DFT results

tetragonal GaMg₃Ba₂Ge₄ (P4̄m2, No. 115) was studied in DFT (r2SCAN), where its reflectivity for light of wavelength 450 nm equals 53 %, its reflectivity for light of wavelength 550 nm equals 49 %, its reflectivity for light of wavelength 633 nm equals 44 % and its reflectivity for light of wavelength 650 nm equals 43 %. tetragonal Os₂NpSi₂ (I4/mmm, No. 139) was studied in DFT (r2SCAN), where its reflectivity for light of wavelength 450 nm equals 41 %, its reflectivity for light of wavelength 550 nm equals 43 %, its reflectivity for light of wavelength 633 nm equals 44 % and its reflectivity for light of wavelength 650 nm equals 44 %. Within DFT (r2SCAN), ScRh2Ga3 (Cmcm) is found to have a reflectivity for light of wavelength 450 nm of 45 %, a reflectivity for light of wavelength 550 nm of 52 %, a reflectivity for light of wavelength 633 nm of 56 % and a reflectivity for light of wavelength 650 nm of 58 %. Within DFT (r2SCAN), trigonal Pt₂MgYGe₂ (P3̄m1, No. 164) is found to have a reflectivity for light of wavelength 450 nm of 36 %, a reflectivity for light of wavelength 550 nm of 41 %, a reflectivity for light of wavelength 633 nm of 52 % and a reflectivity for light of wavelength 650 nm of 55 %. CaCu5-type Fe₅Y was studied in DFT (r2SCAN), where its reflectivity for light of wavelength 450 nm equals 51 %, its reflectivity for light of wavelength 550 nm equals 53 %, its reflectivity for light of wavelength 633 nm equals 56 % and its reflectivity for light of wavelength 650 nm equals 57 %. Within DFT (r2SCAN), cubic ZnNi₃ (Pm3̄m, No. 221) is found to have a reflectivity for light of wavelength 450 nm of 61 %, a reflectivity for light of wavelength 550 nm of 68 %, a reflectivity for light of wavelength 633 nm of 67 % and a reflectivity for light of wavelength 650 nm of 67 %. Within DFT (r2SCAN), orthorhombic Fe₅Mn (Cmmm, No. 65) is found to have a reflectivity for light of wavelength 450 nm of 46 %, a reflectivity for light of wavelength 550 nm of 48 %, a reflectivity for light of wavelength 633 nm of 49 % and a reflectivity for light of wavelength 650 nm of 49 %. Within DFT (r2SCAN), cubic AlIrFeV (F4̄3m, No. 216) is found to have a reflectivity for light of wavelength 450 nm of 57 %, a reflectivity for light of wavelength 550 nm of 53 %, a reflectivity for light of wavelength 633 nm of 56 % and a reflectivity for light of wavelength 650 nm of 56 %. LaRhZn (Pnma) was studied in DFT (r2SCAN), where its reflectivity for light of wavelength 450 nm equals 56 %, its reflectivity for light of wavelength 550 nm equals 55 %, its reflectivity for light of wavelength 633 nm equals 52 % and its reflectivity for light of wavelength 650 nm equals 52 %. Within DFT (r2SCAN), tetragonal Al₂PdNi₉ (P4/mmm, No. 123) is found to have a reflectivity for light of wavelength 450 nm of 62 %, a reflectivity for light of wavelength 550 nm of 66 %, a reflectivity for light of wavelength 633 nm of 66 % and a reflectivity for light of wavelength 650 nm of 66 %. tetragonal Ga₂MoTi₅ (P4̄m2, No. 115) was studied in DFT (r2SCAN), where its reflectivity for light of wavelength 450 nm equals 54 %, its reflectivity for light of wavelength 550 nm equals 58 %, its reflectivity for light of wavelength 633 nm equals 61 % and its reflectivity for light of wavelength 650 nm equals 61 %. Sr2Pd15Bi2 (R-3m) was studied in DFT (r2SCAN), where its reflectivity for light of wavelength 450 nm equals 57 %, its reflectivity for light of wavelength 550 nm equals 60 %, its reflectivity for light of wavelength 633 nm equals 61 % and its reflectivity for light of wavelength 650 nm equals 62 %. Within r2SCAN+rVV10, rhombohedral Pt₄BiTe₈ (R3̄m, No. 166) is found to have a reflectivity for light of wavelength 450 nm of 53 %, a reflectivity for light of wavelength 550 nm of 56 %, a reflectivity for light of wavelength 633 nm of 57 % and a reflectivity for light of wavelength 650 nm of 57 %. Within DFT (r2SCAN), Ca2AuSn (P4/mmm) is found to have a reflectivity for light of wavelength 450 nm of 45 %, a reflectivity for light of wavelength 550 nm of 56 %, a reflectivity for light of wavelength 633 nm of 68 % and a reflectivity for light of wavelength 650 nm of 70 %. Hf2Pd3Cu3 (R32) was studied in DFT (r2SCAN), where its reflectivity for light of wavelength 450 nm equals 49 %, its reflectivity for light of wavelength 550 nm equals 54 %, its reflectivity for light of wavelength 633 nm equals 54 % and its reflectivity for light of wavelength 650 nm equals 54 %. monoclinic SnY₆Te₃Se₂ (C2/m, No. 12) was studied in r2SCAN+rVV10, where its reflectivity for light of wavelength 450 nm equals 29 %, its reflectivity for light of wavelength 550 nm equals 30 %, its reflectivity for light of wavelength 633 nm equals 28 % and its reflectivity for light of wavelength 650 nm equals 27 %. Within DFT (r2SCAN), Sc2MnGeC (P4/mmm) is found to have a reflectivity for light of wavelength 450 nm of 46 %, a reflectivity for light of wavelength 550 nm of 44 %, a reflectivity for light of wavelength 633 nm of 45 % and a reflectivity for light of wavelength 650 nm of 46 %. Within DFT (r2SCAN), tetragonal Pt₂FeTa (P4/mmm, No. 123) is found to have a reflectivity for light of wavelength 450 nm of 55 %, a reflectivity for light of wavelength 550 nm of 57 %, a reflectivity for light of wavelength 633 nm of 58 % and a reflectivity for light of wavelength 650 nm of 59 %. tetragonal Sn₂Zr₆O (P4/mnc, No. 128) was studied in DFT (r2SCAN), where its reflectivity for light of wavelength 450 nm equals 46 %, its reflectivity for light of wavelength 550 nm equals 48 %, its reflectivity for light of wavelength 633 nm equals 53 % and its reflectivity for light of wavelength 650 nm equals 54 %. TiCu6Zn (C2/m) was studied in DFT (r2SCAN), where its reflectivity for light of wavelength 450 nm equals 64 %, its reflectivity for light of wavelength 550 nm equals 61 %, its reflectivity for light of wavelength 633 nm equals 59 % and its reflectivity for light of wavelength 650 nm equals 59 %. Within r2SCAN+rVV10, La4GaTeSe2 (P2/m) is found to have a reflectivity for light of wavelength 450 nm of 22 %, a reflectivity for light of wavelength 550 nm of 29 %, a reflectivity for light of wavelength 633 nm of 33 % and a reflectivity for light of wavelength 650 nm of 35 %. Within DFT (r2SCAN), tetragonal Ga₅PdSc (P4/mmm, No. 123) is found to have a reflectivity for light of wavelength 450 nm of 63 %, a reflectivity for light of wavelength 550 nm of 62 %, a reflectivity for light of wavelength 633 nm of 62 % and a reflectivity for light of wavelength 650 nm of 62 %. tetragonal Ga₃AuRh₄ (P4/mmm, No. 123) was studied in DFT (r2SCAN), where its reflectivity for light of wavelength 450 nm equals 49 %, its reflectivity for light of wavelength 550 nm equals 53 %, its reflectivity for light of wavelength 633 nm equals 54 % and its reflectivity for light of wavelength 650 nm equals 54 %. Within DFT (r2SCAN), tetragonal AlInHfSc (P4mm, No. 99) is found to have a reflectivity for light of wavelength 450 nm of 47 %, a reflectivity for light of wavelength 550 nm of 46 %, a reflectivity for light of wavelength 633 nm of 48 % and a reflectivity for light of wavelength 650 nm of 49 %. monoclinic Ba₆Se₃SCl₂ (C2/m, No. 12) was studied in r2SCAN+rVV10, where its reflectivity for light of wavelength 450 nm equals 9 %, its reflectivity for light of wavelength 550 nm equals 4 %, its reflectivity for light of wavelength 633 nm equals 1 % and its reflectivity for light of wavelength 650 nm equals 1 %. cubic ZnRu₂Ge (Fm3̄m, No. 225) was studied in DFT (r2SCAN), where its reflectivity for light of wavelength 450 nm equals 49 %, its reflectivity for light of wavelength 550 nm equals 38 %, its reflectivity for light of wavelength 633 nm equals 26 % and its reflectivity for light of wavelength 650 nm equals 28 %. Within DFT (r2SCAN), Mg5Sn2Ge2 (Cmce) is found to have a reflectivity for light of wavelength 450 nm of 63 %, a reflectivity for light of wavelength 550 nm of 64 %, a reflectivity for light of wavelength 633 nm of 64 % and a reflectivity for light of wavelength 650 nm of 64 %. cubic AuPdSi (F4̄3m, No. 216) was studied in DFT (r2SCAN), where its reflectivity for light of wavelength 450 nm equals 47 %, its reflectivity for light of wavelength 550 nm equals 75 %, its reflectivity for light of wavelength 633 nm equals 90 % and its reflectivity for light of wavelength 650 nm equals 91 %. Within DFT (r2SCAN), tetragonal MnNb₂ (I4/mmm, No. 139) is found to have a reflectivity for light of wavelength 450 nm of 65 %, a reflectivity for light of wavelength 550 nm of 66 %, a reflectivity for light of wavelength 633 nm of 64 % and a reflectivity for light of wavelength 650 nm of 64 %. Within DFT (r2SCAN), NiIr3 (Cmmm) is found to have a reflectivity for light of wavelength 450 nm of 70 %, a reflectivity for light of wavelength 550 nm of 74 %, a reflectivity for light of wavelength 633 nm of 75 % and a reflectivity for light of wavelength 650 nm of 76 %. monoclinic BiZnMg₃ (P2₁/m, No. 11) was studied in DFT (r2SCAN), where its reflectivity for light of wavelength 450 nm equals 64 %, its reflectivity for light of wavelength 550 nm equals 63 %, its reflectivity for light of wavelength 633 nm equals 63 % and its reflectivity for light of wavelength 650 nm equals 63 %. tetragonal Al₃PdSr (I4mm, No. 107) was studied in DFT (r2SCAN), where its reflectivity for light of wavelength 450 nm equals 50 %, its reflectivity for light of wavelength 550 nm equals 65 %, its reflectivity for light of wavelength 633 nm equals 70 % and its reflectivity for light of wavelength 650 nm equals 70 %.